Simulation summary

SOGGA run on HgTe [F-43m, No. 216], (001) in-plane biaxial strain of +1.2% finished: energy relative to the unstrained structure = 1.062 meV/atom, mean biaxial stress (tension positive) = 0.434 GPa
SevenNet-0 (machine-learned potential) run on BaSi2 [P4332], +0.75% biaxial strain in the (001) plane finished: energy relative to the unstrained structure = -0.008 meV/atom, mean biaxial stress (tension positive) = -0.011 GPa
PET-OMAD-S (machine-learned potential) run on Cd5MgSe4Te2 [P3m1], +0.8% uniaxial strain along [11-20] finished: energy relative to the unstrained structure = 0.222 meV/atom, uniaxial stress σ (positive in tension) = 0.302 GPa
BEEF-vdW run on Ga3Al2Bi3Sb2 [C2, No. 5], (001) in-plane biaxial strain of +2.4% finished: energy relative to the unstrained structure = 7.630 meV/atom, mean biaxial stress (tension positive) = 1.581 GPa